Fe₅MnSi₄ (C2/m, #12) by r2SCAN meta-GGA → shear modulus 163 GPa, Young's modulus of elasticity 402 GPa
GeSb4Se4 (P-3m1) by r2SCAN+rVV10 → shear modulus 22.2 GPa, Young's modulus of elasticity 55.0 GPa, Poisson ratio 0.24, theoretical density 5.94 g/cm³, bulk modulus 29.4 GPa, universal anisotropy index A^U 2.7